K₃OBr (space group No. 127)
functional: r2SCAN+rVV10 shifted to the HSE06 gap
refractive index at 589 nm (across c): 1.73
refractive index at 589 nm (along c): 1.72

PbEuTe2 (space group P4/mmm)
functional: r2SCAN+rVV10 shifted to the HSE06 gap
refractive index at 589 nm (across c): 3.38
refractive index at 589 nm (along c): 3.07

SrSi₆N₈ (space group No. 44)
functional: r2SCAN shifted to the HSE06 gap
refractive index at 589 nm (along a): 2.05
refractive index at 589 nm (along b): 2.05
refractive index at 589 nm (along c): 2.09

Hf3O3N2 (space group Cmcm)
functional: r2SCAN shifted to the HSE06 gap
refractive index at 589 nm (along a): 2.33
refractive index at 589 nm (along b): 2.18
refractive index at 589 nm (along c): 2.22

Y₂RhSbO₇ (space group No. 74)
functional: r2SCAN shifted to the HSE06 gap
refractive index at 589 nm (along a): 2.21
refractive index at 589 nm (along b): 2.13
refractive index at 589 nm (along c): 2.13

Ca₂BeMnO₅ (space group No. 36)
functional: r2SCAN+U shifted to the HSE06 gap
refractive index at 589 nm (along a): 2.22
refractive index at 589 nm (along b): 2.17
refractive index at 589 nm (along c): 2.03

FeVO4 (space group Cmcm)
functional: r2SCAN+U shifted to the HSE06 gap
refractive index at 589 nm (along a): 2.28
refractive index at 589 nm (along b): 2.36
refractive index at 589 nm (along c): 2.35

Pr₄N₂Se₃ (space group No. 15)
functional: r2SCAN shifted to the HSE06 gap
refractive index at 589 nm (at 42° from c): 2.78
refractive index at 589 nm (at 42° from a): 2.87
refractive index at 589 nm (along b): 2.88

Rb2Pb2Se2S (space group C2/m)
functional: r2SCAN+rVV10 shifted to the HSE06 gap
refractive index at 589 nm (at 26° from c): 2.52
refractive index at 589 nm (along b): 2.75
refractive index at 589 nm (at 53° from a): 3.62

Tl3Bi2ScS6 (space group C2/m)
functional: r2SCAN shifted to the HSE06 gap with spin–orbit coupling
refractive index at 589 nm (along c): 4.44
refractive index at 589 nm (perpendicular to the bc plane): 4.54
refractive index at 589 nm (along b): 4.57

silver niobium oxide (AgNbO₃) (space group No. 148)
functional: r2SCAN shifted to the HSE06 gap
refractive index at 589 nm (across c): 2.32
refractive index at 589 nm (along c): 2.21

Li2BaZrF8 (space group I-4)
functional: r2SCAN shifted to the HSE06 gap
refractive index at 589 nm (across c): 1.51
refractive index at 589 nm (along c): 1.52

CsCu₂Br₂Cl (space group No. 63)
functional: r2SCAN+rVV10 shifted to the HSE06 gap
refractive index at 589 nm (along a): 1.91
refractive index at 589 nm (along b): 1.89
refractive index at 589 nm (along c): 1.92

C₁₁H₁₀Cl₂CuIN₂S₂ (space group No. 2)
functional: r2SCAN+rVV10 shifted to the HSE06 gap
refractive index at 589 nm (at 51° from b): 1.86
refractive index at 589 nm (at 40° from b): 1.94
refractive index at 589 nm (at 38° from c): 2.03

ordered K₀.₅Na₀.₅PbBr₃ (space group No. 146)
functional: r2SCAN shifted to the HSE06 gap with spin–orbit coupling
refractive index at 589 nm (across c): 2.22
refractive index at 589 nm (along c): 2.20

KBa₂TcO₆ (space group No. 14)
functional: r2SCAN shifted to the HSE06 gap
refractive index at 589 nm (at 3° from c): 2.43
refractive index at 589 nm (along b): 2.46
refractive index at 589 nm (nearly perpendicular to the bc plane): 2.46

C₁₄H₈ClCuN₄ (space group No. 13)
functional: r2SCAN+rVV10 shifted to the HSE06 gap
refractive index at 589 nm (at 29° from a): 1.65
refractive index at 589 nm (at 26° from c): 2.35
refractive index at 589 nm (along b): 2.80

BaTeCl₆ (space group No. 12)
functional: r2SCAN shifted to the HSE06 gap with spin–orbit coupling
refractive index at 589 nm (at 34° from c): 2.39
refractive index at 589 nm (along b): 2.43
refractive index at 589 nm (at 49° from a): 2.60

C₆H₆IKO₄S (space group No. 14)
functional: r2SCAN+rVV10 shifted to the HSE06 gap
refractive index at 589 nm (along b): 1.76
refractive index at 589 nm (at 40° from c): 1.78
refractive index at 589 nm (at 42° from a): 1.85

K₂PbCdCl₆ (space group No. 99)
functional: r2SCAN shifted to the HSE06 gap with spin–orbit coupling
refractive index at 589 nm (across c): 1.86
refractive index at 589 nm (along c): 1.93

PrOI (space group P4/nmm)
functional: r2SCAN+rVV10 shifted to the HSE06 gap
refractive index at 589 nm (across c): 2.22
refractive index at 589 nm (along c): 2.11

C15H17AgN2O2S (space group P-1)
functional: r2SCAN+rVV10 shifted to the HSE06 gap
refractive index at 589 nm (at 42° from c): 1.66
refractive index at 589 nm (at 58° from a): 1.87
refractive index at 589 nm (at 38° from a): 1.90

Ba11Nb6S28 (space group P1)
functional: r2SCAN+rVV10 shifted to the HSE06 gap
refractive index at 589 nm (at 22° from c): 3.29
refractive index at 589 nm (at 44° from a): 3.43
refractive index at 589 nm (at 28° from b): 3.43

BaAg₂F₆ (space group No. 15)
functional: r2SCAN shifted to the HSE06 gap
refractive index at 589 nm (along b): 1.59
refractive index at 589 nm (along a): 1.72
refractive index at 589 nm (perpendicular to the ab plane): 1.83

LiAgCu₂Cl₄ (space group No. 121)
functional: r2SCAN shifted to the HSE06 gap
refractive index at 589 nm (across c): 1.91
refractive index at 589 nm (along c): 1.87

RaCoIO₆ (space group No. 149)
functional: r2SCAN shifted to the HSE06 gap
refractive index at 589 nm (across c): 1.99
refractive index at 589 nm (along c): 1.87

C19H11NO3 (space group P-1)
functional: r2SCAN+rVV10 shifted to the HSE06 gap
refractive index at 589 nm (at 29° from a): 1.62
refractive index at 589 nm (at 41° from b): 2.16
refractive index at 589 nm (perpendicular to the ab plane): 2.39

CuRhGeS₄ (space group No. 74)
functional: r2SCAN shifted to the HSE06 gap
refractive index at 589 nm (along a): 4.12
refractive index at 589 nm (along b): 4.21
refractive index at 589 nm (along c): 3.93

PdO₂F₅ (space group No. 1), at 1.5 GPa
functional: rev-vdW-DF2
remark: doubtful
refractive index at 589 nm: 1.770
extinction coefficient at 589 nm: 1.585

Ac₂(CN₂)NI (space group No. 65)
functional: r2SCAN shifted to the HSE06 gap
refractive index at 589 nm (along a): 2.27
refractive index at 589 nm (along b): 2.35
refractive index at 589 nm (along c): 2.26

Cs₂Rb₅Au₃O₂ (space group No. 139)
functional: r2SCAN shifted to the HSE06 gap
refractive index at 589 nm (across c): 1.97
refractive index at 589 nm (along c): 2.38

(P₃N₅H₅Cl₄)(P₂O₂NCl₄) (space group No. 2)
functional: r2SCAN+rVV10 shifted to the HSE06 gap
refractive index at 589 nm (at 27° from c): 1.69
refractive index at 589 nm (at 28° from a): 1.69
refractive index at 589 nm (at 33° from b): 1.73